Compound & Space group & Theory & Result \\
\hline
Ca2FeN2 & C2/m & r2SCAN linear response, Monte Carlo & Néel temperature by linear response 104 K \\
Zn(BF4)2 & P-3 & r2SCAN+rVV10 & shear modulus 17 GPa; Young's modulus 42 GPa \\